{"compound": "Zr3ZnN", "space_group": "Cmcm", "system": "neutral nitrogen vacancy defect, N-rich", "method": "DFT (r2SCAN)", "unrelaxed formation energy [eV]": 5.10, "change of net moment [μB]": 0.0}
{"compound": "barium zinc niobium oxide", "space_group": "P-3m1", "system": "neutral oxygen vacancy defect, site 6i at 0.17 0.83 0.68, O-rich", "method": "DFT (r2SCAN)", "unrelaxed formation energy [eV]": 6.46, "change of net moment [μB]": 0.0}
{"compound": "V5Mo4Mn", "space_group": "P4/mmm", "system": "neutral vanadium vacancy defect, site 2g at 0 0 0.4, V-rich", "method": "DFT (r2SCAN)", "unrelaxed formation energy [eV]": 3.42, "change of net moment [μB]": 2.4}
{"compound": "1T-ZrTe2", "space_group": "P-3m1", "system": "neutral Te vacancy, Te-rich", "method": "r²SCAN+rVV10", "unrelaxed formation energy [eV]": 3.35, "change of net moment [μB]": 0.0}
{"compound": "Heusler Ru2MnGa", "system": "neutral manganese vacancy defect, Mn-rich", "method": "DFT (r2SCAN)", "unrelaxed formation energy [eV]": 3.61, "change of net moment [μB]": 1.1}
{"compound": "Ho2ReC2", "space_group": "Pnma", "system": "neutral rhenium vacancy defect, Re-rich", "method": "DFT (r2SCAN)", "unrelaxed formation energy [eV]": 5.97}
{"compound": "PbSnTe2", "space_group": "P4/mmm", "system": "neutral tellurium vacancy defect, site 1b at 0 0 0.5, Te-rich", "method": "r²SCAN+rVV10", "unrelaxed formation energy [eV]": 2.59, "change of net moment [μB]": 0.0}
{"compound": "CaPdSn", "space_group": "Pnma", "system": "neutral Ca vacancy, Ca-rich", "method": "DFT (r2SCAN)", "unrelaxed formation energy [eV]": 2.98, "change of net moment [μB]": 0.0}
{"compound": "HgGa4As4Se", "space_group": "R3m", "system": "neutral mercury vacancy defect, Hg-rich", "method": "r²SCAN+rVV10", "unrelaxed formation energy [eV]": 2.16, "change of net moment [μB]": 0.0}
{"compound": "cubic lutetium(III) oxide", "system": "neutral lutetium vacancy defect, site 24d at 0.28 0 0.25, Lu-rich", "method": "DFT (r2SCAN)", "unrelaxed formation energy [eV]": 15.30, "change of net moment [μB]": 1}
{"compound": "chalcopyrite silver gallium ditelluride", "system": "neutral silver vacancy defect, Ag-rich", "method": "r²SCAN+rVV10", "unrelaxed formation energy [eV]": 0.72}
{"compound": "YTiSi", "space_group": "P4/nmm", "system": "neutral Y vacancy, Y-rich", "method": "DFT (r2SCAN)", "unrelaxed formation energy [eV]": 3.79, "change of net moment [μB]": 3.3}
{"compound": "antiperovskite Mn3PdN", "system": "neutral palladium vacancy defect, Pd-rich", "method": "DFT (r2SCAN)", "unrelaxed formation energy [eV]": 2.33, "change of net moment [μB]": 0.6}
{"compound": "ZrRu3C", "space_group": "Pm-3m", "system": "neutral Ru vacancy, Ru-rich", "method": "DFT (r2SCAN)", "unrelaxed formation energy [eV]": 2.15, "change of net moment [μB]": 0.0}
{"compound": "ordered Zr0.25Ti0.75N", "space_group": "Pm-3m", "system": "neutral nitrogen vacancy defect, site 1b at 0.5 0.5 0.5, N-rich", "method": "DFT (r2SCAN)", "unrelaxed formation energy [eV]": 3.14, "change of net moment [μB]": 0.0}
{"compound": "AgSn2(PO4)3", "space_group": "R-3c", "system": "neutral silver vacancy defect, Ag-rich", "method": "DFT (r2SCAN)", "unrelaxed formation energy [eV]": 1.69, "change of net moment [μB]": 1}